Task: estimate the r2SCAN result for Mn1 P5 Si3 (P1).
Answer: K0 122 GPa

Task: estimate the r2SCAN result for Ca1 Pt2 Sn4 Sr1 (Amm2).
Answer: K0 66 GPa

Q: What does PET-MAD-S 1.6 (machine-learned potential) give for TiNbW2C3 (Cm) (1 + 1 superlattice)?
A: The K0 is 263 GPa.

Q: What does r2SCAN give for Cu1 O5 Ti1 Zr1 (P212121)?
A: The K0 is 157 GPa.

Task: estimate the r2SCAN result for Sc5 Se2 (C2/c).
Answer: K0 70 GPa

Task: estimate the SevenNet-0 (machine-learned potential) result for LaAlRu2O6 (R3).
Answer: K0 168 GPa

Q: What does r2SCAN give for Ir5 Y6 (Immm)?
A: The K0 is 117 GPa.

Q: What does GAM give for ordered Sc0.5In0.5N (Pmc21)?
A: The K0 is 120 GPa.

Q: What does r2SCAN give for Cu4 Er3 Ge4 (Immm)?
A: The K0 is 112 GPa.

Q: What does r2SCAN give for In2 La3 Sr1 (Pmm2)?
A: The K0 is 38 GPa.

Task: estimate the r2SCAN result for Co4 Mn1 Nb1 (F-43m).
Answer: K0 187 GPa

Q: What does r²SCAN+rVV10 give for Br11 Pa1 (P-1)?
A: The K0 is 12 GPa.

Q: What does HSE06+D3(BJ) give for C5H8BrIN2OSe (P-1)?
A: The K0 is 13 GPa.

Task: estimate the r²SCAN+U result for Bi1 Co1 Ir1 O6 (P42nm).
Answer: K0 167 GPa

Task: estimate the rigid-ion Morse (force field) result for Ca1 Ge2 O6 Zn1 (R-3).
Answer: K0 116 GPa

Q: What does r2SCAN give for Ba1 O5 Y2 Zn1 (Pnma)?
A: The K0 is 138 GPa.

Q: What does r2SCAN give for LiGaSi2O6 clinopyroxene (C2/c)?
A: The K0 is 130 GPa.

Task: estimate the r2SCAN result for C1 S4 Se3 Y8 (R-3m).
Answer: K0 91 GPa

Q: What does r²SCAN+U give for As1 Ga2 Mn1 O8 (Cmmm)?
A: The K0 is 210 GPa.

Task: estimate the PBEsol result for Hf1 Pd1 Rh1 Zn1 (I-4m2).
Answer: K0 188 GPa

Q: What does r²SCAN+rVV10 give for C6H11NO (C2/c)?
A: The K0 is 12 GPa.

Task: estimate the MACE-MPA-0+D3(BJ) (machine-learned potential) result for Mg2CdSn3O6 (Cm).
Answer: K0 78 GPa

Task: estimate the r2SCAN result for TiGeSi (Fdd2).
Answer: K0 135 GPa

Q: What does r2SCAN give for Zr3FeRh2 (P4/mmm)?
A: The K0 is 153 GPa.